Simulation summary

| Compound | Space group | Method | Remark | Result |
|---|---|---|---|---|
| LaIr2Zn9 | I41/amd | DFT (r2SCAN) | - | ε″ (interband, 0.5 eV) 93; ε″ (interband, 0.75 eV) 59; ε″ (interband, 1 eV) 44; ε″ (interband, 1.25 eV) 32; ε″ (interband, 1.5 eV) 28; ε″ (interband, 2 eV) 18 |
| CsTaCl2F4 | P42/mcm | DFT (r2SCAN) | - | F-site V_zz 3.86 ×10²¹ V/m²; η of the EFG at F 0.44 |
| SrBr2 | Pnma, No. 62 | r2SCAN+rVV10 | - | elastic stiffness constant C44 9.2 GPa; elastic stiffness constant C55 9.0 GPa; elastic stiffness constant C66 13.9 GPa |
| amorphous Hf85Lu9Sr6 oxynitride with 50% N | - | r2SCAN+rVV10 | a learned potential made the glass | high-frequency dielectric constant ε_∞ 5.86; static dielectric constant ε_0 25.3 |